1. SrZn3Ge2 (space group C2/m): r2SCAN meta-GGA ε1 at 633 nm 11, imaginary permittivity ε″ at 633 nm 26
2. HfCoNiPt (space group Pmmm): r2SCAN meta-GGA ε1 at 633 nm 20, imaginary permittivity ε″ at 633 nm 36
3. Au5 Ge1 Mg4 (space group P4/mmm): r2SCAN meta-GGA ε1 at 633 nm -25, imaginary permittivity ε″ at 633 nm 20
4. Au6SnSb (space group I4/mmm): r2SCAN meta-GGA ε1 at 633 nm -13, imaginary permittivity ε″ at 633 nm 24
5. Nb8 Zn1 (space group I4/mmm): r2SCAN meta-GGA ε1 at 633 nm -10, imaginary permittivity ε″ at 633 nm 25
6. Mg5 Pd2 Zn1 (space group Pbam): r2SCAN meta-GGA ε1 at 633 nm -18, imaginary permittivity ε″ at 633 nm 14
7. Ge2 Mg1 Pd2 Th1 (space group P-3m1): r2SCAN meta-GGA ε1 at 633 nm 4.4, imaginary permittivity ε″ at 633 nm 12
8. Ge2 Nb1 Zr2 (space group P4/mbm): r2SCAN meta-GGA ε1 at 633 nm 3.6, imaginary permittivity ε″ at 633 nm 17